Within a learned potential, which relaxed it where DFT didn't, CoTc4Mo2Ge (space group Pmmm) is found to have a volume, as a learned potential alone relaxes it of 14.00 Å³ per atom, a formation energy, as a learned potential alone relaxes it of 0.024 eV per atom and an energy above rivals, as a learned potential alone relaxes it of 105 meV per atom.
ordered Zr1.5Ti0.5Rh (space group Fmm2) was studied in the learned potential PET-MAD, at its own relaxed structure and not DFT's, where its volume, as a learned potential alone relaxes it equals 19.03 Å³ per atom, its formation energy, as a learned potential alone relaxes it equals -0.553 eV per atom and its energy above rivals, as a learned potential alone relaxes it equals 68 meV per atom.
Within a learned potential, which relaxed it where DFT didn't, SnCsI3 (space group Pnma) is found to have a volume, as a learned potential alone relaxes it of 46.79 Å³ per atom, a formation energy, as a learned potential alone relaxes it of -1.020 eV per atom and an energy above rivals, as a learned potential alone relaxes it of 50 meV per atom.
Within the learned potential PET-MAD, at its own relaxed structure and not DFT's, NbCs2NF4 (space group P4mm) is found to have a volume, as a learned potential alone relaxes it of 23.00 Å³ per atom, a formation energy, as a learned potential alone relaxes it of -2.769 eV per atom and an energy above rivals, as a learned potential alone relaxes it of 3 meV per atom.